{"formula": "D019 Fe3Ga", "xc": "DFT (PBEsol)", "conventional cell volume [Å³]": 92.37, "number of atoms in the cell": 8, "volume per atom [Å³]": 11.55}